Computed values

Compound & Symmetry & Functional & Remark & Result \\
\hline
tetragonal Ti2Pt2AlSb & I-42d, tetragonal & r2SCAN & signs depend on the cell's orientation & nonlinear optical coefficient d14 -74.0 pm/V \\
orthorhombic Bi(TeO3)F & Pca21, orthorhombic & r2SCAN & signs depend on the cell's orientation & nonlinear optical coefficient d33 5.85 pm/V; nonlinear optical coefficient d31 2.31 pm/V; nonlinear optical coefficient d32 0.89 pm/V \\
orthorhombic Ca2ZnMoN4 & Pmn21, orthorhombic & r2SCAN & signs depend on the cell's orientation & nonlinear optical coefficient d33 -7.14 pm/V; nonlinear optical coefficient d32 4.06 pm/V; nonlinear optical coefficient d31 2.79 pm/V \\
Sr2Al2O5 & Ima2 & r2SCAN & signs depend on the cell's orientation & nonlinear optical coefficient d33 0.55 pm/V; nonlinear optical coefficient d32 -0.31 pm/V; nonlinear optical coefficient d31 -0.14 pm/V \\
tetragonal Ti3Ni4Bi2Sb2 & I-42m, tetragonal & r2SCAN & signs depend on the cell's orientation & nonlinear optical coefficient d14 -106 pm/V \\
SrLa2Te4 & I-42d & r2SCAN & signs depend on the cell's orientation & nonlinear optical coefficient d14 12.9 pm/V \\
hexagonal WMoSeS3 & P-6m2, hexagonal & r2SCAN & signs depend on the cell's orientation & nonlinear optical coefficient d22 -13.8 pm/V \\